Calculated properties

With DFT (r2SCAN), we obtain for MoLuO$_{4}$Cl (space group P$\bar{1}$, triclinic) a 5d orbital population per Lu atom (occupied states) of 1.1, a DOS-weighted average of E − E$_{VBM}$ over occupied Lu 5d states of -3.11 eV, a 4f orbital population per Lu atom (occupied states) of 14, a DOS-weighted average of E − E$_{VBM}$ over occupied Lu 4f states of -2.42 eV, a 4d orbital population per Mo atom (occupied states) of 3.4 and a DOS-weighted average of E − E$_{VBM}$ over occupied Mo 4d states of -4.54 eV.

With r²SCAN+U, we obtain for ZnVP2O7 (space group P-1) a 3d orbital population per Zn atom (occupied states) of 10, a DOS-weighted average of E − E$_{VBM}$ over occupied Zn 3d states of -7.24 eV, a 3d orbital population per V atom (occupied states) of 3.4, a DOS-weighted average of E − E$_{VBM}$ over occupied V 3d states of -0.72 eV, a 3p orbital population per P atom (occupied states) of 1.0 and a DOS-weighted average of E − E$_{VBM}$ over occupied P 3p states of -8.17 eV.

Calculations on SnMn$_{2}$CsBr$_{8}$ (space group P$\bar{3}$, trigonal) with r²SCAN+U+rVV10 yield a 5p orbital population per Cs atom (occupied states) of 6.0, a DOS-weighted average of E − E$_{VBM}$ over occupied Cs 5p states of -7.39 eV, a 3d orbital population per Mn atom (occupied states) of 5.2, a DOS-weighted average of E − E$_{VBM}$ over occupied Mn 3d states of -3.71 eV, a 5s orbital population per Sn atom (occupied states) of 1.6 and a DOS-weighted average of E − E$_{VBM}$ over occupied Sn 5s states of -6.12 eV.

With r²SCAN+rVV10, we obtain for La$_{2}$Sb$_{5}$ (space group P2$_{1}$/m, monoclinic) a 5d orbital population per La atom (occupied states) of 2.1, a centroid of the occupied La 5d PDOS (E$_{F}$ = 0) of -2.51 eV, a 4f orbital population per La atom (occupied states) of 0.2, a centroid of the occupied La 4f PDOS (E$_{F}$ = 0) of -1.52 eV, a 5s orbital population per Sb atom (occupied states) of 1.6 and a centroid of the occupied Sb 5s PDOS (E$_{F}$ = 0) of -9.16 eV.

With DFT (r2SCAN), we obtain for NaH2As3O9 (space group P-1) a 2p orbital population per O atom (occupied states) of 4.9 and a DOS-weighted average of E − E$_{VBM}$ over occupied O 2p states of -2.41 eV.

With DFT (r2SCAN), we obtain for Ni$_{9}$BaAs$_{5}$ (space group P6$_{3}$/mmc, hexagonal) a 4p orbital population per As atom (occupied states) of 3.9 and a centroid of the occupied As 4p PDOS (E$_{F}$ = 0) of -4.73 eV.

With DFT (r2SCAN), we obtain for Zr2GaAl5 (space group Pbam) a 3p orbital population per Al atom (occupied states) of 2.1 and a centroid of the occupied Al 3p PDOS (E$_{F}$ = 0) of -4.17 eV.

Calculations on Cs2CeAcS4 (space group P2/m) with r²SCAN+rVV10 yield a 5p orbital population per Cs atom (occupied states) of 6.0, a DOS-weighted average of E − E$_{VBM}$ over occupied Cs 5p states of -9.47 eV, a 5d orbital population per Ce atom (occupied states) of 1.7, a 4f orbital population per Ce atom (occupied states) of 1.2, a DOS-weighted average of E − E$_{VBM}$ over occupied Ce 4f states of -0.28 eV and a 6d orbital population per Ac atom (occupied states) of 1.7.